According to r2SCAN+rVV10, C14H10BrMnN2O3S [P-1] has a ΔEf of -0.23 eV atom⁻¹.
According to rVV10, Pt5Se6Te4 [P3m1] has a lowest zone-center optical phonon frequency (negative if imaginary) of 20.32 cm^-1.